Simulation summary

compound	symmetry	functional	remark	net moment [μB/formula unit]
LiGdCl4	I41/a, No. 88	DFT-r2SCAN	the magnetic order is undecided	7.00
Bi3SbO7	P-1, No. 2	r2SCAN+rVV10	-	0.00
Zr2P3S	P4mm, No. 99	DFT-PBEsol	-	0.00
NaMnF3	Pnma, No. 62	rVV10	in its own antiferromagnetic order	0.00
GaAlN2	Pmc21, No. 26	r2SCAN+rVV10	-	0.00
Ba2ZnSb2	Ibam	DFT-r2SCAN	-	0.00
arsenopyrite-type OsAsS	-	DFT-r2SCAN	-	0.00
Mn3Ir4	I4/mmm, No. 139	SOGGA	other calculations of this phase find no net moment	0.68